DFT results

compound; symmetry; case; method; result
Mg8Ag2In; Imm2, no. 44; -; r2SCAN; B0 49 GPa
C18H26N2O10P2; P-1, no. 2; -; r2SCAN+rVV10; formation energy -0.6 eV/atom
AgCd2AlS4; Pmn2_1, no. 31; -; HSE06; calculated band-gap energy 2.6 eV
Hf6AuSb2; P-62m, no. 189; -; r2SCAN; volume 21 Å³/atom
GaAl2Te3; C2/m, no. 12; -; HSE06+D3; formation energy -0.4 eV/atom
apatite-type Sr5V3O12Br; -; -; r2SCAN; bulk modulus under hydrostatic loading 49.2 GPa
Si4C3Ge; Pmm2, no. 25; -; SevenNet-0 (machine-learned potential); lowest optical-branch frequency at the BZ center (negative for an imaginary mode) 113.5 cm-1
CsVSe2; C2/c, no. 15; AFM stacking of FM (110) layers; mBEEF; magnetic moment per atom 0.0 μB/atom